1. O2 Pr2 Te1 (#139), chlorine substituting for oxygen: HSE (remark: 4f levels left out) trap level Et − Ev (0/+) 2.29 eV, trap depth Ec − Et (0/+) 0.07 eV
2. B3 Ca5 F1 O9 (#8), vacant fluorine site: DD-RSH-CAM trap level Et − Ev (0/+) 5.14 eV, trap depth Ec − Et (0/+) 3.22 eV, trap level Et − Ev (-/0) 6.77 eV, trap depth Ec − Et (-/0) 1.58 eV
3. Al1 In3 N4 (#8), vacant nitrogen site, position 2a, x/a = 0.43, y/b = 0, z/c = 0.1: DD-RSH-CAM (remark: further charges may be stable) trap level Et − Ev (0/+) 1.52 eV, trap depth Ec − Et (0/+) 0.01 eV
4. Zn4Te3Se (P-43m), Se on Zn's site: DD-RSH-CAM trap level Et − Ev (+/2+) 0.12 eV, trap depth Ec − Et (+/2+) 2.41 eV, trap level Et − Ev (0/+) 0.37 eV, trap depth Ec − Et (0/+) 2.16 eV, trap level Et − Ev (2-/0) 1.73 eV, trap depth Ec − Et (2-/0) 0.80 eV
5. In1 S2 Sc1 (#166), nickel substituting for scandium: HSE (remark: further charges may be stable) trap level Et − Ev (2-/-) 0.61 eV, trap depth Ec − Et (2-/-) 0.22 eV
6. O4 V1 Y1 (#141), vacant vanadium site: r²SCAN with HSE06 band edges (remark: further charges may be stable) trap level Et − Ev (3-/-) 3.77 eV, trap depth Ec − Et (3-/-) 0.72 eV, trap level Et − Ev (5-/3-) 4.04 eV, trap depth Ec − Et (5-/3-) 0.45 eV
7. Ca2 La1 Nb1 O6 (#7), zirconium substituting for lanthanum: DD-RSH-CAM trap level Et − Ev (0/+) 5.02 eV, trap depth Ec − Et (0/+) 1.39 eV
8. chalcopyrite GaAlN2, hydrogen interstitial defect: r²SCAN with HSE06 band edges trap level Et − Ev (-/+) 2.94 eV, trap depth Ec − Et (-/+) 1.29 eV
9. high-temperature clinoenstatite (MgSiO3) (C2/c), Al on Si's site: r²SCAN with HSE06 band edges trap level Et − Ev (-/0) 1.63 eV, trap depth Ec − Et (-/0) 4.95 eV
10. pyrophyllite dehydroxylate (Al2Si4O11), phosphorus substituting for silicon, Wyck. 2i, x/a = 0.23, y/b = 0.51, z/c = 0.7: DD-RSH-CAM trap level Et − Ev (-/+) 7.08 eV, trap depth Ec − Et (-/+) 2.05 eV
11. cubic Sc2O3, complex formed by aluminum substituting for scandium and nitrogen substituting for oxygen: PBE0 (remark: the host may rearrange around Al_Sc–N_O(+3)) trap level Et − Ev (3+/4+) 1.71 eV, trap level Et − Ev (2+/3+) 1.86 eV
12. MgCdZn2Se4 (I-42m), In on Cd's site: DD-RSH-CAM (remark: further charges may be stable) trap level Et − Ev (0/+) 3.06 eV, trap depth Ec − Et (0/+) 0.03 eV
13. a-Al2SiO5, copper interstitial defect, ⟨…⟩ over sites: HSE (remark: this method failed its lab check; a learned potential made the glass; HSE06 spreads holes too much in silica) trap level Et − Ev (-/+) 4.21 eV, trap depth Ec − Et (-/+) 1.53 eV
14. 8H-SiC, boron substituting for silicon, 2b position, fractional coordinates 1/3, 2/3, 0.75: DD-RSH-CAM (remark: further charges may be stable) trap level Et − Ev (-/0) 0.76 eV, trap depth Ec − Et (-/0) 2.12 eV; vs expt.: SiC (4H, P63mc): defect level above the valence band = 300 meV (for B, acceptor, shallowest level); SiC (phase not stated): defect level above the valence band = 0.35 eV (for B, acceptor, shallow boron, Si site)
15. C1 Cl2 N2 Sr2 (#12), vacant nitrogen site: HSE trap level Et − Ev (0/+) 4.21 eV, trap depth Ec − Et (0/+) 1.25 eV, trap level Et − Ev (-/0) 4.85 eV, trap depth Ec − Et (-/0) 0.61 eV, trap level Et − Ev (2-/-) 5.42 eV, trap depth Ec − Et (2-/-) 0.04 eV
16. monoclinic ZrO2 (#14), complex formed by yttrium substituting for zirconium and a vacant oxygen site: HSE (remark: at or just beyond a band edge in HSE06) trap level Et − Ev (2-/-) 5.25 eV, trap depth Ec − Et (2-/-) -0.04 eV